compound, symmetry, method, calculated direct band gap [eV]
CSe2, Cmce, optB88-vdW, 1.967
orthorhombic SnSi3CGe3, "Pmm2, #25", HLE17, 0.380